DFT results

| formula | symmetry | case | method | lattice thermal conductivity κ_pure of isotopically pure material [W/m-K] | isochoric heat capacity per unit volume [MJ/(m³ K)] | specific-heat-weighted anharmonic phonon linewidth in percent of frequency | 100 × F_cubic/F_harmonic at classical thermal displacements |
|---|---|---|---|---|---|---|---|
| YCu7O12 | Im-3 | at T = 300 K | DFT (r2SCAN) | 13 | 3.33 | 1.8 | 14 |